DFT results

According to r2SCAN, Cl3Nd3O6U [P63/m, #176] (at T = 600 K) has a lattice thermal conductivity (a) of 0.77 W/(m K), a lattice thermal conductivity (b) of 0.77 W/(m K) and a lattice thermal conductivity (c) of 1.6 W/(m K). According to mBEEF, PbGe3Si [Imm2] (-3% uniaxial strain along [010]) has a density of states within about 0.2 eV of the Fermi level of 0.084 states/eV per atom.